Calculated properties

| formula | symmetry | method | vibrational entropy (50 K) [J/(mol K)] | vibrational entropy (100 K) [J/(mol K)] | vibrational entropy (200 K) [J/(mol K)] | vibrational entropy (298 K) [J/(mol K)] | vibrational entropy (600 K) [J/(mol K)] | vibrational entropy (1000 K) [J/(mol K)] | expt. |
|---|---|---|---|---|---|---|---|---|---|
| SbAsTeSe2 | R3m | r²SCAN+rVV10 | 37.0 | 95.0 | 172.0 | 219.5 | 305.5 | 369.0 | - |
| Ag3Zn4F12 | Im-3 | r2SCAN | 61 | 186 | 410 | 572 | 884 | 1123 | - |
| Li2BeCl4 | Pnma | r2SCAN | 16.1 | 59.5 | 138.6 | 196.7 | 310.1 | 396.9 | - |
| Pr3AsS5Cl2 | Cc | r2SCAN | 42 | 126 | 268 | 366 | 550 | 689 | - |
| In2Sn3S7 | P2_1/m | r2SCAN | 64 | 160 | 317 | 425 | 626 | 778 | - |
| CaMn8S16 | P-3m1 | r²SCAN+rVV10 | 40 | 165 | 440 | 652 | 1062 | 1375 | - |
| AlCr5S8 | F-43m | r2SCAN | 15 | 74 | 216 | 330 | 557 | 731 | - |
| VO2 (vanadium dioxide) | C2/m | r²SCAN+U | 1.2 | 7.8 | 27.3 | 46.2 | 89.4 | 125.4 | V2O4 (P21/c): standard entropy = 103.1 J/(mol K) |
| Ga2Al2Sb2O9 | Pbam | r2SCAN | 16 | 63 | 170 | 266 | 483 | 663 | - |
| MgMnV(PO4)2F2 | P-1 | r²SCAN+U | 14 | 56 | 158 | 248 | 454 | 632 | - |
| monoclinic YAM (Y4Al2O9) | - | r2SCAN | 14 | 61 | 176 | 276 | 498 | 678 | - |
| NiIrSbO6 | P4_2nm | r²SCAN+U | 6.3 | 29.7 | 90.9 | 147.6 | 278.1 | 386.1 | - |
| InB4O7 | Pmn2_1 | r2SCAN | 8 | 29 | 77 | 128 | 268 | 401 | - |
| LaSiBO5 stillwellite | P3_1 | r2SCAN | 7.2 | 28.8 | 76.8 | 120.0 | 224.0 | 316.0 | - |
| Ag2F5 | C2/m | r2SCAN | 25.9 | 70.7 | 147.7 | 205.1 | 317.8 | 404.6 | - |
| Hf2TlC | P63/mmc | r2SCAN | 16.4 | 48.4 | 95.6 | 128.4 | 192.4 | 242.0 | - |